## CrNi2Pt [I-4m2]
r²SCAN results
density of states at the Fermi energy including spin-orbit interaction: 0.97 per eV per atom
E_coh with spin-orbit coupling: 4.60 eV/atom

## Sr2LuWO6 [C2/m, No. 12], [100]–[010] shear strain: +2.25%
r²SCAN results
average DOS within approximately ±0.2 eV of the Fermi level: 0.354 states/eV per atom
strain energy: 0.983 meV/atom
τ: 1.089 GPa

## titanium trisulphide [P2_1/m, No. 11], Co(S) center (site 3 of 3), substitution level 1/24
rVV10 results
total magnetic moment per cell: 1 μB
maximum site-projected spin moment: 1.445 μB

## Na3AsSe3 [R3c, No. 161], Ge(As) center, substitution level 1/4
PBE0 results
calculated energy gap between occupied and unoccupied states: 1.935 eV
total magnetic moment per cell: 1 μB
maximum site-projected spin moment: 0.219 μB

## Sr2CaAg2 [P4/mbm, No. 127], Ag(Ca) (q = 0) center, 30-site supercell
GGA-PBEsol results
average DOS within approximately ±0.4 eV of the Fermi level: 0.640 states/eV per atom

## Sr2BiAlS5 [Cmc21], at 600 K
r²SCAN results
κ-weighted median phonon group velocity for transport along the most conductive direction: 1.5 km/s
median τ_ph (heat carriers, highest-κ direction): 2.2 ps

## CsYCdSe3 [Cmcm, No. 63], Cd(Y) center
DD-RSH-CAM results
remark: further charges may be stable
(+1/-1) charge transition level above the VBM: 1.00 eV
(+1/-1) charge transition level below the CBM: 2.78 eV

## Cu3Ag2Al2 [C2/m, No. 12]
r²SCAN results
g(E_F): 0.25 per eV per atom